First-principles data

crystal  space group  functional  result
gallium tantalum oxide GaTaO4  Cmc21  DFT (PBE)  cell volume V (Z = 4) 311.3 Å³
Zn2SSe  R3m  PET-MAD-S 1.6 (machine-learned potential)  unit cell volume (hexagonal axes) 253.6 Å³; number of formula units Z 3
ruthenium aluminum silicide Ru4AlSi3  I4/mmm  DFT (r2SCAN)  volume of the unit cell (Z = 2) 199.4 Å³
Mg4TeSe3  P-43m  DFT (r2SCAN)  unit-cell volume (8 atoms) 223.5 Å³; volume per atom 27.93 Å³
IrCo2Cu2Al5  C2/m  DFT (r2SCAN)  unit cell volume 268.2 Å³; number of formula units Z 2
Sr2CdAsSb  Cmc21  DFT (PBEsol)  unit cell volume 608.8 Å³; number of atoms in the cell 20
VBaAsO6  P312  DFT (PBEsol)  cell volume V (9 atoms) 122.5 Å³
LiCaAlF6  P-31c  r2SCAN+D3  unit-cell volume 205.6 Å³; number of formula units Z 2